Calculated properties

KLiGa2H8 (R-3) | r2SCAN | number of electrons in occupied 1s states per H atom: 1.2 | centre of gravity of the occupied H 1s states with respect to the top of the valence band: -1.69 eV
Ti3CrCN (#38), spin spiral, turn angle 120° | r2SCAN | magnetic moment per atom: 0.00 Bohr magnetons per atom
Sn2Nb2O7 (P-1), (110) surface | r2SCAN+rVV10 | surface formation energy: 0.62 J/m2
P-1 magnesium pyrovanadate (001) with an I4/mmm titanium trialuminide (001) overlayer | r2SCAN+rVV10 | d_min (film–substrate): 1.82 Å | dipole-induced potential shift at the interface: -0.16 eV